DFT results

r²SCAN+rVV10 run on trigonal HgCdZn [No. 156] finished: total magnetic moment = 0.00 μB/formula unit
r2SCAN run on cubic Cu4TiSe4 [No. 215] finished: net moment = 0.00 μB per formula unit